Ta2VB2 [#127] by DFT-r2SCAN -> colour CIELAB (L*) 77, colour CIELAB (a*) 0.00, colour CIELAB (b*) 4, colour CIELAB (C*) 4